At the r²SCAN+rVV10 shifted to the HSE06 gap level, orthorhombic HgNaFrSe<sub>2</sub> (space group Cmme) shows a refractive index for 589 nm light polarised parallel to the a-axis of 2.15, a refractive index for 589 nm light polarised parallel to the b-axis of 2.43 and a real part of the refractive index for E ∥ c at 589 nm of 2.38.
According to r²SCAN, tetragonal ordered Ga<sub>0.5</sub>Al<sub>0.5</sub>P (space group P-4m2) (remark: signs depend on the cell's orientation) has an e<sub>15</sub> of 0.07 C/m2 and an e<sub>31</sub> of 0.06 C/m2.
According to r²SCAN+rVV10 shifted to the HSE06 gap, trigonal YSiTe<sub>3</sub> (space group P-31m) has a theoretical energy difference ΔE (absorption onset minus band gap) of 0.40 eV, a threshold energy for direct absorption of 10 per micrometer of 2.45 eV, a direct absorption coefficient at 589 nm of 4.1 per μm and a theoretical maximum power conversion efficiency of a 0.5 μm thick solar cell from direct absorption of 19.4 %.
According to r²SCAN, a neutral strontium-site vacancy (VSr) (site 1 of 3) in orthorhombic Tl<sub>3</sub>Sr<sub>5</sub> (space group Fmmm) (periodic cell with 32 atoms) has an average displacement of first-nearest-neighbor atoms away from the defect site of 0.137 angstrom and a max. displacement of host atoms of 0.227 angstrom.
At the r²SCAN+rVV10 level, trigonal MnCdSe<sub>2</sub> (space group P3m1) shows a theoretical minimum direct band gap of 1.72 eV.
At the r²SCAN level, Na3AsS3 (space group P213) shows a G of 14.0 GPa, a modulus of elasticity in tension of 35.5 GPa, a ν of 0.27, a ρ<sub>calc</sub> of 2.57 g/cm^3, an incompressibility K of 25.2 GPa and a universal elastic anisotropy (A<sub>U</sub>) of 0.05. As measured, it has a density of 2.47 g/cm³.
At the r²SCAN level, monoclinic Ta<sub>3</sub>Sc<sub>2</sub>Ge<sub>4</sub>(100) surface (space group P2<sub>1</sub>/c) shows a r²SCAN adsorption energy E<sub>ads</sub> of molecularly adsorbed H<sub>2</sub>O of -1.27 eV.
At the GGA-PBEsol level, tetragonal SnGaMn (space group I4/mmm) (without spin polarization) shows a lattice parameter a of 4.135 angstrom, a lattice parameter c of 11.67 angstrom, a ρ<sub>calc</sub> of 8.102 g/cm^3 and a mean distance to the closest neighbouring atom of 2.566 angstrom.